DFT-r2SCAN run on Sn2Ba (space group I41/amd) finished: volume-normalised absorption cross-section of a small spherical particle in water over 400–700 nm = 18 μm²/μm³, volume-normalised absorption cross-section of a small spherical particle in water over 700–1350 nm = 8.5 μm²/μm³
DFT-r2SCAN run on In2Sc6BO (space group Fm-3m) finished: volume-normalised absorption cross-section of a small spherical particle in water over 400–700 nm = 16 μm²/μm³, volume-normalised absorption cross-section of a small spherical particle in water over 700–1350 nm = 4.1 μm²/μm³
DFT-r2SCAN run on HfTi3Zn2 (space group P4/mmm) finished: volume-normalised absorption cross-section of a small spherical particle in water over 400–700 nm = 17 μm²/μm³, volume-normalised absorption cross-section of a small spherical particle in water over 700–1350 nm = 4.8 μm²/μm³
DFT-r2SCAN run on Ti4MnBe3 (space group P4/mmm) finished: volume-normalised absorption cross-section of a small spherical particle in water over 400–700 nm = 9.1 μm²/μm³, volume-normalised absorption cross-section of a small spherical particle in water over 700–1350 nm = 4.0 μm²/μm³
DFT-r2SCAN run on Al2Pt3NiY2 (space group P3m1) finished: volume-normalised absorption cross-section of a small spherical particle in water over 400–700 nm = 23 μm²/μm³, volume-normalised absorption cross-section of a small spherical particle in water over 700–1350 nm = 5.7 μm²/μm³
DFT-r2SCAN run on PbPdPr (space group P-62m) finished: volume-normalised absorption cross-section of a small spherical particle in water over 400–700 nm = 12 μm²/μm³, volume-normalised absorption cross-section of a small spherical particle in water over 700–1350 nm = 4.2 μm²/μm³
DFT-r2SCAN run on Al5InY6 (space group Immm) finished: volume-normalised absorption cross-section of a small spherical particle in water over 400–700 nm = 12 μm²/μm³, volume-normalised absorption cross-section of a small spherical particle in water over 700–1350 nm = 2.8 μm²/μm³
DFT-r2SCAN run on TaH (space group Cccm) finished: volume-normalised absorption cross-section of a small spherical particle in water over 400–700 nm = 15 μm²/μm³, volume-normalised absorption cross-section of a small spherical particle in water over 700–1350 nm = 5.4 μm²/μm³
DFT-r2SCAN run on SnAu2La2 (space group P4/mbm) finished: volume-normalised absorption cross-section of a small spherical particle in water over 400–700 nm = 20 μm²/μm³, volume-normalised absorption cross-section of a small spherical particle in water over 700–1350 nm = 5.1 μm²/μm³
DFT-r2SCAN run on RhLa2 (space group Cmcm) finished: volume-normalised absorption cross-section of a small spherical particle in water over 400–700 nm = 18 μm²/μm³, volume-normalised absorption cross-section of a small spherical particle in water over 700–1350 nm = 5.6 μm²/μm³
DFT-r2SCAN run on SrAgAl4 (space group Cmcm) finished: volume-normalised absorption cross-section of a small spherical particle in water over 400–700 nm = 11 μm²/μm³, volume-normalised absorption cross-section of a small spherical particle in water over 700–1350 nm = 3.7 μm²/μm³
DFT-r2SCAN run on Al5Ag5LaBa (space group Pmmm) finished: volume-normalised absorption cross-section of a small spherical particle in water over 400–700 nm = 17 μm²/μm³, volume-normalised absorption cross-section of a small spherical particle in water over 700–1350 nm = 6.0 μm²/μm³